{"compound": "Cs2RbMg3H9", "space_group": "R-3m", "system": "-3% uniaxial strain along [11-20], other dimensions held", "method": "PBEsol", "wavenumber of the lowest-lying optical phonon at the Brillouin zone centre (negative if imaginary) [cm-1]": 58.54}
{"compound": "SrZrO2S", "space_group": "P4mm, No. 99", "method": "SevenNet-l3i5 (machine-learned potential)", "wavenumber of the lowest-lying optical phonon at the Brillouin zone centre (negative if imaginary) [cm-1]": 128.8}
{"compound": "ordered Sr0.5Ca0.5ZrO3", "space_group": "Pmc21, No. 26", "method": "r2SCAN", "wavenumber of the lowest-lying optical phonon at the Brillouin zone centre (negative if imaginary) [cm-1]": 102.8, "direction-averaged optical dielectric constant": 4.258, "long-wavelength index of refraction (isotropic average)": 2.063}
{"compound": "ordered Sc0.25Ga0.5Al0.25N", "space_group": "P-4m2, No. 115", "method": "optB88-vdW", "wavenumber of the lowest-lying optical phonon at the Brillouin zone centre (negative if imaginary) [cm-1]": 128.6}
{"compound": "CrB-type VB", "method": "vdW-DF3-opt2", "wavenumber of the lowest-lying optical phonon at the Brillouin zone centre (negative if imaginary) [cm-1]": 282.8}
{"compound": "PbCu2O3", "space_group": "Cmmm, No. 65", "method": "HSE12", "wavenumber of the lowest-lying optical phonon at the Brillouin zone centre (negative if imaginary) [cm-1]": -134.0}
{"compound": "In2AlP2Sb", "space_group": "P3m1", "method": "MACE-MPA-0 (machine-learned potential)", "wavenumber of the lowest-lying optical phonon at the Brillouin zone centre (negative if imaginary) [cm-1]": 42.97}
{"compound": "Na2ThP2", "space_group": "P-3m1", "system": "+3% uniaxial strain along [0001]", "method": "r2SCAN", "wavenumber of the lowest-lying optical phonon at the Brillouin zone centre (negative if imaginary) [cm-1]": 116.1, "direction-averaged optical dielectric constant": 8.082, "long-wavelength index of refraction (isotropic average)": 2.843}
{"compound": "LaY3Sb2Se2", "space_group": "Pm", "system": "-1% biaxial strain in the (100) plane", "method": "PBEsol", "wavenumber of the lowest-lying optical phonon at the Brillouin zone centre (negative if imaginary) [cm-1]": 63.56}
{"compound": "K3NbS4", "space_group": "I-43m, No. 217", "method": "r2SCAN", "wavenumber of the lowest-lying optical phonon at the Brillouin zone centre (negative if imaginary) [cm-1]": 54.04, "direction-averaged optical dielectric constant": 3.716, "long-wavelength index of refraction (isotropic average)": 1.928, "birefringence (ne − no)": 0.000}
{"compound": "CeLu2In3", "space_group": "P4/mmm, No. 123", "method": "PET-OMat-S (machine-learned potential)", "wavenumber of the lowest-lying optical phonon at the Brillouin zone centre (negative if imaginary) [cm-1]": 53.79}
{"compound": "Ca2CdIBr5", "space_group": "Cm, No. 8", "system": "+2.4% uniaxial deformation along [010]", "method": "rVV10", "wavenumber of the lowest-lying optical phonon at the Brillouin zone centre (negative if imaginary) [cm-1]": 30.34}
{"compound": "BaPtZn", "space_group": "P63/mmc, No. 194", "system": "+2% uniaxial deformation along [11-20]", "method": "PET-OMat-S (machine-learned potential)", "wavenumber of the lowest-lying optical phonon at the Brillouin zone centre (negative if imaginary) [cm-1]": 43.56}
{"compound": "Zr5Ru", "space_group": "Cmmm", "system": "on the lattice of Nb5Ru", "method": "PBEsol", "wavenumber of the lowest-lying optical phonon at the Brillouin zone centre (negative if imaginary) [cm-1]": 79.71}
{"compound": "NaLiCs2S2", "space_group": "C2/m", "method": "PET-OMAD-S (machine-learned potential)", "wavenumber of the lowest-lying optical phonon at the Brillouin zone centre (negative if imaginary) [cm-1]": 40.67}
{"compound": "MgScCu2", "space_group": "Fm-3m, No. 225", "system": "+2% biaxial strain parallel to (111), zero out-of-plane strain", "method": "r2SCAN", "wavenumber of the lowest-lying optical phonon at the Brillouin zone centre (negative if imaginary) [cm-1]": 82.53}